Within r²SCAN+U, GaFeF6 (space group R-3) (at a temperature of 300 K) is found to have a frequency below which heat is carried (50%) of 79 cm-1 and a frequency below which heat is carried (90%) of 232 cm-1. ScNiZnO4 (space group C2/c) (at a temperature of 300 K) was studied in r²SCAN+U, where its frequency below which heat is carried (50%) equals 66 cm-1 and its frequency below which heat is carried (90%) equals 188 cm-1. Cd4CsAs3 (space group P4/mmm) (at a temperature of 300 K) was studied in r²SCAN+rVV10, where its frequency below which heat is carried (50%) equals 33 cm-1 and its frequency below which heat is carried (90%) equals 76 cm-1. Ni2Li3SbO6 (space group C2/m) (at a temperature of 300 K) was studied in r²SCAN+U, where its frequency below which heat is carried (50%) equals 75 cm-1 and its frequency below which heat is carried (90%) equals 240 cm-1. Within r²SCAN+rVV10, ZnCuAgGeTe4 (space group I-4) (at a temperature of 300 K) is found to have a frequency below which heat is carried (50%) of 27 cm-1 and a frequency below which heat is carried (90%) of 76 cm-1. Within r2SCAN, TeO2 (space group C2) (at a temperature of 300 K) is found to have a frequency below which heat is carried (50%) of 50 cm-1 and a frequency below which heat is carried (90%) of 332 cm-1. Within r2SCAN, Ag2CdSiSe2S2 (space group Fmm2) (at 300 K) is found to have a frequency below which heat is carried (50%) of 26 cm-1 and a frequency below which heat is carried (90%) of 140 cm-1. beta-Y2NCl3 (space group C2/m) (at a temperature of 300 K) was studied in r2SCAN, where its frequency below which heat is carried (50%) equals 53 cm-1 and its frequency below which heat is carried (90%) equals 155 cm-1. Within r²SCAN+rVV10, BPS4 (space group I222) (at 600 K) is found to have a frequency below which heat is carried (50%) of 166 cm-1 and a frequency below which heat is carried (90%) of 288 cm-1. PrSF (space group P4/nmm) (at 600 K) was studied in r2SCAN, where its frequency below which heat is carried (50%) equals 68 cm-1 and its frequency below which heat is carried (90%) equals 167 cm-1. Within r2SCAN, CdSiN2 (space group I-42d) (at a temperature of 300 K) is found to have a frequency below which heat is carried (50%) of 62 cm-1 and a frequency below which heat is carried (90%) of 246 cm-1. Within r2SCAN, Nb2SrO4 (space group Pbcm) (at a temperature of 300 K) is found to have a frequency below which heat is carried (50%) of 146 cm-1 and a frequency below which heat is carried (90%) of 289 cm-1.